At the r2SCAN meta-GGA level, Rh2ZnSi (No. 225) shows a cell volume V of 204.6 Å³ and a number of formula units Z of 4.
At the HSE06 hybrid DFT level, CdSb2 (No. 98) shows a unit cell volume (Z = 4) of 383.7 Å³ and a volume per atom of 31.97 Å³.
At the HSE06 hybrid DFT level, MgMo2O4 (No. 227) shows a unit cell volume (Z = 8) of 609.4 Å³.
At the BEEF-vdW level, La3Zn2Ge (No. 65) shows a volume of the conventional unit cell (12 atoms) of 324.6 Å³.
At the r2SCAN meta-GGA level, CaCoN (No. 131) shows a cell volume V (6 atoms) of 89.34 Å³.
According to PBE+D3(BJ), Y2Bi2AsCl (No. 156) has a unit cell volume (Z = 2) of 346.7 Å³.
At the revPBE level, RuNi (P4/mmm) shows a unit-cell volume of 25.11 Å³, a number of formula units Z of 1 and a volume per atom of 12.55 Å³.
According to r2SCAN meta-GGA, Hf3NbN (Pm-3m) has a unit cell volume of 87.30 Å³, a number of formula units Z of 1 and a volume per atom of 17.46 Å³.
According to r2SCAN meta-GGA, Li2HfTeO6 (No. 146) has a unit cell volume (hexagonal axes) of 318.0 Å³ and a number of atoms in the cell of 30.
At the DFT (PBE) level, HgZnO2 (No. 156) shows a cell volume V of 59.73 Å³ and a number of formula units Z of 1.
At the r2SCAN meta-GGA level, Zn3V2O8 (R-3m) shows a volume of the conventional unit cell (hexagonal axes) of 430.2 Å³, a number of formula units Z of 3 and a volume per atom of 11.03 Å³.
According to r2SCAN meta-GGA, Ca2BeN2 (I4/mmm) has a cell volume of 144.5 Å³ and a number of atoms in the cell of 10.
According to DFT (PBE), D022 HfAl3 has a conventional cell volume (8 atoms) of 138.5 Å³.
At the DFT (PBEsol) level, Cd4SeTe3 (No. 115) shows a volume of the unit cell (8 atoms) of 260.6 Å³.
At the HSE06 hybrid DFT level, CsAuZnTe2 (No. 67) shows a cell volume V (Z = 4) of 719.0 Å³.
According to r2SCAN+rVV10, CdSn2SSe2 (P3m1) has a unit cell volume (Z = 1) of 147.5 Å³.